## Al3Cu3MoNb in P4mm
DFT (PBEsol) results
lowest optical phonon frequency at Γ (imaginary shown as negative): 112.5 cm⁻¹
300 K lattice-scattering resistivity in the basal plane: 58.04 μΩ·cm
ρ_c (phonon-limited, 300 K): 79.00 μΩ·cm
electron-phonon coupling constant λ: 0.615
average distance an electron travels between collisions at room temperature: 2.268 nm

## AgC2N3 in Pnma, -3% uniaxial strain along [001], other dimensions held
DFT (PBEsol) results
lowest optical phonon frequency at Γ (imaginary shown as negative): -31.91 cm⁻¹
mean clamped-ion dielectric constant: 3.756
long-wavelength index of refraction (isotropic average): 1.938

## AlInMgSe4 in I-4, +1.5% biaxial strain in the (110) plane, other dimensions held
DFT (PBEsol) results
lowest optical phonon frequency at Γ (imaginary shown as negative): 65.99 cm⁻¹
mean clamped-ion dielectric constant: 6.122
long-wavelength index of refraction (isotropic average): 2.474

## Ba2MnO6Te in Fm-3m, -1.5% biaxial strain in the (001) plane
DFT (PBEsol) results
remark: not the ground state
lowest optical phonon frequency at Γ (imaginary shown as negative): 86.22 cm⁻¹

## CaScS2 in R-3m
DFT (PBEsol) results
lowest optical phonon frequency at Γ (imaginary shown as negative): 189.3 cm⁻¹
300 K lattice-scattering resistivity in the basal plane: 19.89 μΩ·cm
ρ_c (phonon-limited, 300 K): 26.01 μΩ·cm
electron-phonon coupling constant λ: 0.305
average distance an electron travels between collisions at room temperature: 7.332 nm

## ordered Ga0.5Sc0.5YN2 in Cm
PET-OMAD-S (machine-learned potential) results
lowest optical phonon frequency at Γ (imaginary shown as negative): 71.16 cm⁻¹

## BiMgO3 in R-3, +2% biaxial strain in the (10-10) plane, other dimensions held
DFT (PBEsol) results
lowest optical phonon frequency at Γ (imaginary shown as negative): 96.40 cm⁻¹

## Sn5STe4 in C2/m
SevenNet-l3i5 (machine-learned potential) results
lowest optical phonon frequency at Γ (imaginary shown as negative): -53.59 cm⁻¹

## O3Y in Cmcm
MACE-MPA-0 (machine-learned potential) results
lowest optical phonon frequency at Γ (imaginary shown as negative): 51.39 cm⁻¹

## BGa3P3Sb in P3m1
DFT (PBEsol) results
lowest optical phonon frequency at Γ (imaginary shown as negative): 40.74 cm⁻¹

## titanium(III) sulfide (Ti2S3) in R-3m
rVV10 results
remark: doubtful: it relaxed to a cell whose proportions differ from the given one's by over 8%
lowest optical phonon frequency at Γ (imaginary shown as negative): 98.39 cm⁻¹

## CaCd2Se4Zn in R3m, at 4 GPa
DFT (PBEsol) results
lowest optical phonon frequency at Γ (imaginary shown as negative): -25.55 cm⁻¹